DFT results

| crystal | space group | system | method | result |
|---|---|---|---|---|
| Ag3SnSe2S2 | C2 | - | r2SCAN+rVV10 | n(Ag 4d) per atom summed over filled states 9.7; silver 4d band centre (filled states only, Fermi level at zero) -3.46 eV; n(Sn 5s) per atom summed over filled states 1.2; tin 5s band centre (filled states only, Fermi level at zero) -8.37 eV; n(Sn 5p) per atom summed over filled states 2.0; n(Se 4p) per atom summed over filled states 4.7 |
| Ni8ZnP2 | P-1 | - | r²SCAN | mean net atomic charge of Ni from Bader analysis 0.04 e; mean net atomic charge of Zn from Bader analysis 0.31 e; mean net atomic charge of P from Bader analysis -0.31 e |
| Sr2GdRuO6 | C2/m | - | r²SCAN | C46 -20.9 GPa |
| dolomite-type SrSn(BO3)2 | - | - | HSE | κph at room temperature along the most thermally conductive direction, from the BTE at the HSE06 level 8.95 W/m·K |
| Ba3Ni4Ge4 | Immm | - | r²SCAN | n(Ge 4p) per atom summed over filled states 3.4; germanium 4p band centre (filled states only, Fermi level at zero) -2.52 eV |
| SrRhPt2Ga4 | R-3m | - | r²SCAN | maximum ρλ over the transport axes 40.0 ×10⁻¹⁶ Ω m² |
| LaIrPtP2 | P4/nmm | - | r²SCAN | n(La 5d) per atom summed over filled states 2.3; lanthanum 5d band centre (filled states only, Fermi level at zero) -3.28 eV; n(La 4f) per atom summed over filled states 0.2; lanthanum 4f band centre (filled states only, Fermi level at zero) -2.22 eV; n(Ir 5d) per atom summed over filled states 7.9; iridium 5d band centre (filled states only, Fermi level at zero) -3.69 eV |
| NbFe4Sn | F-43m | - | r²SCAN | bulk modulus K 161 GPa |
| LiPtInO4 | Imma | - | r2SCAN shifted to the HSE06 gap | index of refraction for a-polarized light (589 nm) 2.24; index of refraction for b-polarized light (589 nm) 2.08; n (E ∥ c, λ = 589 nm) 2.14 |
| Rb2Ga2Sb2O7 | P-3m1 | - | r²SCAN | V/N 19 Å^3/atom |
| B13C2 | R-3m | - | r²SCAN | average linear TEC at T = 1000 K 6.0 ppm/°C; average linear TEC at T = 1300 K 6.2 ppm/°C |
| Cs2PoBr6 | Fm-3m | free carriers (electrons) | HSE06 + SOC | absolute Seebeck coefficient S(T = 900 K) at doping level N = 1e+18 cm⁻³ -712 uV/K; absolute Seebeck coefficient S(T = 900 K) at doping level N = 1e+19 cm⁻³ -513 uV/K; absolute Seebeck coefficient S(T = 900 K) at doping level N = 1e+20 cm⁻³ -315 uV/K; absolute Seebeck coefficient S(T = 900 K) at doping level N = 1e+21 cm⁻³ -113 uV/K |
| BaMgCuAs2 | I-4m2 | neutral v_Cu, 25-site supercell, all Δμ = 0 relative to the elemental phases | r²SCAN | ΔEf 1.1 eV |
| kesterite Cu2ZnGeTe4 (001) deposited on cubic BaSnO3 (100) | - | - | r2SCAN+rVV10 with HSE06 band edges | valence band offset Ev(Cu2ZnGeTe4) − Ev(BaSnO3) 2.31 eV; conduction band offset Ec(Cu2ZnGeTe4) − Ec(BaSnO3) 0.118 eV |
| P-3m1 MgCl2(0001) on P-4m2 InGaP2(100) [zincblende (110)] | - | - | r2SCAN+rVV10 | W_sep 0.168 J/m²; shortest interatomic distance across the interface 3.43 Å; interface dipole potential step ΔV -0.134 eV |
| AuInSe2 | P42/m | - | r2SCAN+rVV10 | rms vibrational amplitude of gold along a single axis at T = 0 K 0.045 Å; rms vibrational amplitude of indium along a single axis at T = 0 K 0.050 Å; rms vibrational amplitude of selenium along a single axis at T = 0 K 0.050 Å |